DFT results

[r²SCAN] alpha-niobium dioxide, neutral point defect V_{Nb} (site 2 of 2), supercell size: 48 atoms, chemical potential limit: Nb-rich: formation enthalpy = 3.23 eV
[HSE06 + spin-orbit coupling] YSbS3 in P21/m: equilibrium electron-hole pair density of the undoped crystal at 900 K = 3.2e+16 per cm³
[PBEsol] Pd13Sn2 in P-1, (100) face, 9.0-Å-thick slab: surface energy per unit area = 1.77 J/m2
[HSE06] RbSn3Sb3 in Pnma: computed minimum direct energy gap = 1.03 eV, density ρ = 5.14 g/cm^3, energy relative to competing phases = -34 meV atom⁻¹
[r2SCAN+rVV10 shifted to the HSE06 gap] C18H14Cl4N2O6 in P-1: long-wavelength index of refraction = 1.81, clamped-ion dielectric permittivity ε(∞) = 3.28, optical constant n at 589 nm = 1.87, long-wavelength refractive-index anisotropy = 0.377, 589 nm birefringence = 0.436, Abbe coefficient = 18
[r2SCAN+rVV10] InTaF6 in Fm-3m: density ρ = 3.38 g/cm^3, energy relative to competing phases = 64 meV atom⁻¹, cohesive energy = 5.08 eV per atom
[r²SCAN] SrPt2Sb2 in P4/nmm: reflectivity for light of wavelength 450 nm = 36 %, reflectivity for light of wavelength 550 nm = 51 %, reflectivity for light of wavelength 633 nm = 52 %, reflectivity for light of wavelength 650 nm = 52 %
[r²SCAN] cesium sodium indium chloride (Cs2NaInCl6) in Fm-3m: min. optical phonon freq. at Γ (imag. as negative) = 40.40 1/cm
[r2SCAN+rVV10] Cs2MgU2Se6 in C2/m: mean Bader charge on cesium atoms = 0.80 e, mean Bader charge on magnesium atoms = 1.69 e, mean Bader charge on uranium atoms = 1.97 e, mean Bader charge on selenium atoms = -1.21 e
[r²SCAN] Cs2Ca2TeO6 in C2/m, (001) surface (remark: may be polar): surface energy per unit area = 1.30 J/m2
[r²SCAN] Tl2MoO6 in Pbcn: total magnetic moment per atom = 0.00 Bohr magnetons per atom
[r²SCAN] Sc3GeSe2 in Immm: enthalpy of formation = -1.60 eV per atom
[HSE06 + spin-orbit coupling] Al0.1875Ga0.8125N/In0.125Al0.5Ga0.375N heterojunction on GaN(10−10): conduction band step from Al0.1875Ga0.8125N to In0.125Al0.5Ga0.375N = -0.031 eV, computed band gap of Al0.1875Ga0.8125N = 3.503 eV, computed band gap of In0.125Al0.5Ga0.375N = 3.465 eV
[r2SCAN+rVV10] V2Te3 in C2/m: atomic volume = 24.3 A^3/atom
[r2SCAN+rVV10 with HSE06 band edges] Cd3BeTe4 in I-42m, Cd vacancy, site 2a at 0 0 0: unpaired-electron count n_unp at a net charge of -1 = 1, unpaired-electron count n_unp at a net charge of -2 = 0.00
[HSE06] TlYTe4 in P4/nbm: computed minimum direct energy gap = 1.62 eV, bandgap calculated with spin–orbit coupling (SOC) = 0.45 eV
[r2SCAN+rVV10 with HSE06 band edges] Ag3NbSe2S2 in Cmm2, F on S's site: unpaired-electron count n_unp at a net charge of +1 = 0.00, unpaired-electron count n_unp at a net charge of 0 = 1, unpaired-electron count n_unp at a net charge of -1 = 0.00
[PET-OMat-S (machine-learned potential)] BaZrN2 in P4/nmm: mean κ_lat (T = 300 K) = 3.222 W/(m K), basal-plane (⊥ c) lattice thermal conductivity at T = 300 K = 3.812 W/(m K), c-axis phonon thermal conductivity κph at T = 300 K = 2.041 W/(m K), lattice thermal conductivity (κxx + κyy + κzz)/3 at 300 K with one isotope per element = 3.234 W/(m K)
[r²SCAN] AgAlTeS in Cc: density ρ = 4.78 g/cm^3, energy relative to competing phases = 48 meV atom⁻¹, cohesive energy = 3.56 eV per atom
[r²SCAN] BaIn4F12 in Im-3m: (Vxx − Vyy)/Vzz at the F site = 0.21
[r2SCAN+rVV10] SbAsO4 in P2_1/m: single-layer electron affinity = 2.59 eV, layer thickness between outermost atomic planes = 3.28 Å, stacking period per layer in the parent crystal = 5.29 Å, min. interlayer contact length = 2.89 Å
[r²SCAN] Ba2Pt2Al in Fdd2: total magnetic moment per atom = 0.00 Bohr magnetons per atom
[r2SCAN+rVV10] LiF (001)–Ta (110) interface (remark: this method failed a lab check: a work of adhesion's change between two substrates): work of interfacial separation per unit area = 0.310 J/m2, interfacial work of adhesion (bounded above by 2γ of the metal) = 0.311 J/m2, contact angle (CA) = 153 degrees
[r²SCAN] Sr3Nb2MoO9 in P-3m1: average spin moment per Mo atom including induced moments = 1.99 Bohr magnetons